Computed values

| Crystal | Space group | Theory | Result |
|---|---|---|---|
| Zn3RuY2 | No. 166 | DFT-r2SCAN | reflectance at 450 nm 57 %; reflectance at 550 nm 55 %; reflectance at 633 nm 54 %; reflectance at 650 nm 54 % |
| WNb2ZrS8 | No. 156 | rVV10 | average volume per atom 20.4 A^3/atom |